{"compound": "rhombohedral InErO₃", "space_group": "R3c", "method": "r²SCAN", "elastic shear modulus [GPa]": 65, "tensile modulus [GPa]": 171}
{"compound": "trigonal VNbBaO₆", "space_group": "P3", "method": "r²SCAN", "Ba-site V_zz [×10²¹ V/m²]": -7.25, "η_Q(Ba)": 0.00, "Ba quadrupolar coupling constant C_Q (absolute value) [MHz]": 41.4, "frequency of the uppermost Ba NQR line [MHz]": 20.7, "Nb-site V_zz [×10²¹ V/m²]": 5.59, "η_Q(Nb)": 0.00}
{"compound": "PdSn11S24", "space_group": "R-3", "method": "HSE06+D3", "theoretical E_gap with SO coupling [eV]": 2.07, "density [g/cm³]": 4.70, "ΔE vs. competing phases [meV atom⁻¹]": 15}
{"compound": "orthorhombic LuTeBr", "space_group": "Pmmn", "method": "r2SCAN+rVV10", "theoretical minimum direct energy gap [eV]": 1.61, "theoretical E_gap with SO coupling [eV]": 1.40}
{"compound": "rhombohedral TaCu₃S₃Te", "space_group": "R3m", "system": "+2% [11̄00] uniaxial strain", "method": "SCAN", "direction-averaged hole mass m_h (harmonic mean) [m0]": 0.661}
{"compound": "rhombohedral SnBaF₆", "space_group": "R3̄", "method": "r²SCAN", "per-atom electron population of the occupied F(2p) states": 5.7, "barycentre of the filled part of the F 2p band referenced to the valence band edge E_v [eV]": -1.14}
{"compound": "monoclinic C₁₆H₁₂Cl₂F₂N₂", "space_group": "P2₁/c", "method": "r2SCAN+rVV10", "per-atom electron population of the occupied C(2p) states": 2.7, "barycentre of the filled part of the C 2p band referenced to the valence band edge E_v [eV]": -4.76, "per-atom electron population of the occupied H(1s) states": 0.7, "barycentre of the filled part of the H 1s band referenced to the valence band edge E_v [eV]": -5.28, "per-atom electron population of the occupied N(2p) states": 3.6, "barycentre of the filled part of the N 2p band referenced to the valence band edge E_v [eV]": -2.75}
{"compound": "hcp Fe", "space_group": "P63/mmc", "system": "-0.75% biaxial strain in the (11-20) plane", "method": "r²SCAN", "softest optical mode frequency at q = 0 (negative if unstable) [1/cm]": 248.3}
{"compound": "NaFeP2O7", "space_group": "P21/c", "method": "r2SCAN+U", "total magnetic moment per atom [μB/atom]": 0.00}
{"compound": "Na2LiGaAs2", "space_group": "Cmce", "method": "r²SCAN", "single-crystal elastic constant C11 [GPa]": 66.9, "single-crystal elastic constant C12 [GPa]": 18.0, "single-crystal elastic constant C13 [GPa]": 28.1, "single-crystal elastic constant C22 [GPa]": 67.6, "single-crystal elastic constant C23 [GPa]": 20.0, "single-crystal elastic constant C33 [GPa]": 68.8}
{"compound": "monoclinic WPO₄F", "space_group": "C2/c", "system": "temp. 600 K", "method": "r2SCAN+U", "κ_lat (a axis) [W/mK]": 2.0, "lattice thermal conductivity κ_l in the b direction [W/mK]": 1.5, "c-axis lattice thermal conductivity [W/mK]": 2.0}
{"compound": "Fe2CoPt4Cu", "space_group": "P4mm", "method": "r²SCAN", "volume [A^3/atom]": 13.7}
{"compound": "hexagonal CuAgY₂O₄", "space_group": "P6̄m2", "method": "r²SCAN", "single-crystal elastic constant C11 [GPa]": 185, "single-crystal elastic constant C12 [GPa]": 65.5, "single-crystal elastic constant C13 [GPa]": 85.7, "single-crystal elastic constant C33 [GPa]": 275, "single-crystal elastic constant C44 [GPa]": 11.1}
{"compound": "trigonal Bi₃Ga₃Au₄", "space_group": "P3m1", "system": "fixed Au₄Ga₃Sb₃ cell", "method": "revTPSS", "theoretical bandgap energy [eV]": 0.00}
{"compound": "monoclinic NbBa₂F₈", "space_group": "Cm", "method": "r²SCAN", "total magnetic moment per atom [μB/atom]": 0.00}
{"compound": "orthorhombic Pt₄MoV", "space_group": "Pmmm", "system": "fixed NbMoPt₄ cell", "method": "r²SCAN", "mean nearest-neighbour distance [Å]": 2.746, "average nearest-neighbor distance at the 12-coordinate V site [Å]": 2.783}